3C-SiC by PBEsol -> average lattice thermal conductivity at 300 K 462.6 W/m-K, directionally averaged lattice thermal conductivity at 300 K without isotope scattering 539.8 W/m-K; vs expt.: thermal conductivity = 4.9 W/(cm K) (β)
zinc-blende AlAs (F-43m, No. 216), uniaxial strain ε = -2.4% along [110] by PET-OMAD-S (machine-learned potential) -> average lattice thermal conductivity at 300 K 63.80 W/m-K, directionally averaged lattice thermal conductivity at 300 K without isotope scattering 63.80 W/m-K; vs expt.: unstrained AlAs (F-43m): thermal conductivity = 0.8 W/(cm K) (300 K)